DFT results

With r2SCAN meta-GGA, we obtain for Mg2ZnSe2S (Cmc21) a bulk modulus B0 of 58 GPa.
Calculations on Al4 Nb5 (P6_3/mcm, no. 193) with r2SCAN meta-GGA yield a bulk modulus B0 of 158 GPa.
With SevenNet-l3i5 (machine-learned potential), we obtain for Cd2Hg2Se3Te (P3m1) a bulk modulus B0 of 39 GPa.
Calculations on C16 Cd1 Co15 O48 (R-3, no. 148) with r2SCAN+U yield a bulk modulus B0 of 131 GPa.
With DFT (PBEsol), we obtain for Ga4 O8 Sn1 (C2/m, no. 12) a bulk modulus B0 of 154 GPa.
With EAM (force field), we obtain for Ag1 W4 (I4/m, no. 87) a bulk modulus B0 of 254 GPa.
Calculations on Au5 Mg2 Pd5 (C2/m, no. 12) with r2SCAN meta-GGA yield a bulk modulus B0 of 148 GPa.
With r2SCAN meta-GGA, we obtain for Hf3 N8 Sc4 Ti1 (R-3m, no. 166) a bulk modulus B0 of 244 GPa.